Simulation summary

| crystal | space group | measured | functional | remark | result |
|---|---|---|---|---|---|
| Sn₄Na₃Cl₁₂ | No. 204 | - | r2SCAN+rVV10 | - | Sn 5s contribution to N(E_F) in states per eV per Sn atom 0.30; Sn 5p contribution to N(E_F) in states per eV per Sn atom 0.038; Cl 3p contribution to N(E_F) in states per eV per Cl atom 0.14 |
| CuH (copper(I) hydride) | No. 186 | a = 2.89, c = 4.61 Å (wurtzite, X-ray and neutron diffraction) | revTPSS | - | unit cell dimension a 2.819 Å; c-axis length 4.526 Å |
| AlBNAs | No. 160 | - | HSE06 | - | calculated minimum direct energy gap 1.506 eV |
| Re₂Pt₂Se₅Te₃ | No. 156 | - | rev-vdW-DF2 | - | heat of formation 0.04 eV/atom |
| AuNa₂Sb | No. 63 | - | r2SCAN+rVV10 | - | elastic modulus c11 59.4 GPa; elastic modulus c12 11.2 GPa; elastic modulus c13 5.5 GPa; elastic modulus c22 60.4 GPa; elastic modulus c23 33.0 GPa; elastic modulus c33 56.1 GPa |
| ZnCdLi₂F₆ | No. 146 | - | r²SCAN | - | effective mass of holes in the a–b plane 5.7 m₀; hole eff. mass (c direction) 4.1 m₀ |
| anti-ThCr2Si2-type La₂BiO₂(101)/tetragonal ZrO₂(101) interface | - | - | r2SCAN+rVV10 with HSE06 band edges | this method failed a lab check: a barrier's change between two metals on one substrate | Schottky barrier Φ_n 1.00 eV; Schottky barrier Φ_p 4.69 eV |
| Ru3Rh4 | I4/mmm | - | r²SCAN | - | density ρ 12.44 g cm⁻³; energy above the lowest-energy combination of other phases 29 meV per atom; cohesive energy E_c 5.79 eV/atom; total density of states (TDOS) at E_F 1.10 per eV per atom |